{"compound": "In6S7", "space_group": "P21/m", "method": "HSE06", "μ_p along the channel [cm²/Vs]": 43.5, "Fröhlich scattering rate of holes in the channel [per ps]": 128.3}